First-principles data

## CeNi2As2 (space group P4/nmm)
r2SCAN meta-GGA results
density: 8.17 g/cm³